Simulation summary

formula & space group & functional & volume per atom [Å3/atom] \\
\hline
rhombohedral SnBiSb$_2$ & R3m & r2SCAN+rVV10 & 30.9 \\